Computed values

With r2SCAN+rVV10, we obtain for SrAlSiN<sub>3</sub> in #9 a unit cell volume of 291.6 Å³ and a number of atoms in the cell of 24.
Calculations on Cu<sub>2</sub>SnTe<sub>3</sub> in #44 with r2SCAN+rVV10 yield a unit cell volume (Z = 2) of 338.6 Å³.
With HSE06, we obtain for tetragonal perovskite lead(II) titanate a unit cell volume (5 atoms) of 67.95 Å³.
Calculations on ZrSi<sub>3</sub>S<sub>8</sub> in #10 with rVV10 yield a unit cell volume of 237.8 Å³ and a number of formula units Z of 1.
With HSE06, we obtain for Co<sub>4</sub>PtCu in #25 (remark: doubtful) a unit cell volume (6 atoms) of 76.13 Å³.
Calculations on RuCo<sub>3</sub>Si<sub>4</sub> in #146 with PBE yield a unit cell volume (hexagonal axes) of 277.6 Å³, a number of formula units Z of 3 and a volume per atom of 11.57 Å³.
Calculations on Zr<sub>4</sub>BN<sub>2</sub> in #12 with r2SCAN+rVV10 yield a unit cell volume of 205.8 Å³ and a number of atoms in the cell of 14.
Calculations on CrBiO<sub>3</sub> in #221 with PET-OMat-S (machine-learned potential) yield a unit cell volume of 59.71 Å³ and a number of atoms in the cell of 5.